We ran r²SCAN on ScZrIr2 (P4/mmm) and found that its density of states at the Fermi level with spin-orbit coupling is 0.52 per eV per atom and its cohesive energy including spin-orbit coupling is 6.58 eV atom⁻¹.

We ran r²SCAN on Hf2MgSc4 (R-3m, no. 166) and found that its density of states at the Fermi level with spin-orbit coupling is 0.73 per eV per atom and its cohesive energy including spin-orbit coupling is 4.23 eV atom⁻¹.

When Sc2TaRh9 (P4/mmm) is calculated with r²SCAN, the density of states at the Fermi level with spin-orbit coupling is 0.85 per eV per atom and the cohesive energy including spin-orbit coupling is 5.88 eV atom⁻¹.

When Ga5Ru6Sb (Immm, no. 71) is calculated with r²SCAN, the density of states at the Fermi level with spin-orbit coupling is 0.64 per eV per atom.

We ran r²SCAN on BiAuAg (P4/nmm, no. 129) and found that its density of states at the Fermi level with spin-orbit coupling is 0.35 per eV per atom.

We ran r²SCAN on YbIn3 (Pm-3m) and found that its density of states at the Fermi level with spin-orbit coupling is 0.54 per eV per atom.

We ran r²SCAN on Al5Pt4Sr2 (Fmmm, no. 69) and found that its density of states at the Fermi level with spin-orbit coupling is 0.36 per eV per atom.

When Ce2PaUN4 (P2/m) is calculated with r²SCAN, the density of states at the Fermi level with spin-orbit coupling is 0.59 per eV per atom.

We ran r²SCAN on PdAu14In (Amm2) and found that its density of states at the Fermi level with spin-orbit coupling is 0.30 per eV per atom.

We ran r²SCAN on AuPd2Fe (R3m, no. 160) and found that its density of states at the Fermi level with spin-orbit coupling is 0.60 per eV per atom.

We ran r²SCAN on Ir3Mg3Y2La (Amm2, no. 38) and found that its density of states at the Fermi level with spin-orbit coupling is 0.53 per eV per atom and its cohesive energy including spin-orbit coupling is 4.69 eV atom⁻¹.

When Ga2CuIr4Cr (P4/mmm, no. 123) is calculated with r²SCAN, the density of states at the Fermi level with spin-orbit coupling is 0.33 per eV per atom.

We ran r²SCAN on Sc4IrCu2In (R-3m) and found that its density of states at the Fermi level with spin-orbit coupling is 0.55 per eV per atom.

When V6IrPd (Pm-3) is calculated with r²SCAN, the density of states at the Fermi level with spin-orbit coupling is 1.05 per eV per atom.

We ran r²SCAN on CrB-type CoTh and found that its density of states at the Fermi level with spin-orbit coupling is 0.65 per eV per atom.

When AlGa3Hf3 (Cmcm, no. 63) is calculated with r²SCAN, the density of states at the Fermi level with spin-orbit coupling is 0.45 per eV per atom.

When PaSi2 (P6/mmm) is calculated with r²SCAN, the density of states at the Fermi level with spin-orbit coupling is 0.99 per eV per atom.

When Sn3Pd12Zr (P4/mmm, no. 123) is calculated with r²SCAN, the density of states at the Fermi level with spin-orbit coupling is 0.24 per eV per atom.

We ran r²SCAN on InIrHo4 (F-43m, no. 216) and found that its density of states at the Fermi level with spin-orbit coupling is 0.54 per eV per atom.

We ran r²SCAN on Rh3Mn2Sb (P-3m1, no. 164) and found that its density of states at the Fermi level with spin-orbit coupling is 0.25 per eV per atom.

We ran r²SCAN on Au3Ag2Pd (Fddd, no. 70) and found that its density of states at the Fermi level with spin-orbit coupling is 0.27 per eV per atom.

We ran r2SCAN+rVV10 on Sr4Ba2Sb3F2 (I4/mmm, no. 139) and found that its density of states at the Fermi level with spin-orbit coupling is 0.58 per eV per atom.

When PtRuYSi2 (I-4m2, no. 119) is calculated with r²SCAN, the density of states at the Fermi level with spin-orbit coupling is 0.39 per eV per atom and the cohesive energy including spin-orbit coupling is 6.01 eV atom⁻¹.

We ran r²SCAN on YIrGa2 (Cmcm) and found that its density of states at the Fermi level with spin-orbit coupling is 0.57 per eV per atom.

When Zr3CrTe8 (R-3m, no. 166) is calculated with r2SCAN+rVV10, the density of states at the Fermi level with spin-orbit coupling is 0.24 per eV per atom.

When AuPtCa4 (P4/mmm, no. 123) is calculated with r²SCAN, the density of states at the Fermi level with spin-orbit coupling is 0.43 per eV per atom.

We ran r²SCAN on CuIrRh2 (P4/mmm, no. 123) and found that its density of states at the Fermi level with spin-orbit coupling is 0.76 per eV per atom and its cohesive energy including spin-orbit coupling is 5.20 eV atom⁻¹.

We ran r²SCAN on IrEu2LiO6 (P21/c, no. 14) and found that its density of states at the Fermi level with spin-orbit coupling is 0.79 per eV per atom.

We ran r²SCAN on IrMn5 (Amm2, no. 38) and found that its density of states at the Fermi level with spin-orbit coupling is 0.72 per eV per atom and its cohesive energy including spin-orbit coupling is 3.97 eV atom⁻¹.

When Pd14FeW (P4/mmm, no. 123) is calculated with r²SCAN, the density of states at the Fermi level with spin-orbit coupling is 0.90 per eV per atom.

When Ir2ZnIn (Fm-3m) is calculated with r²SCAN, the density of states at the Fermi level with spin-orbit coupling is 0.27 per eV per atom.

When hexagonal Bi2Ge2Te5 (P-3m1, no. 164) is calculated with r2SCAN+rVV10, the density of states at the Fermi level with spin-orbit coupling is 0.05 per eV per atom.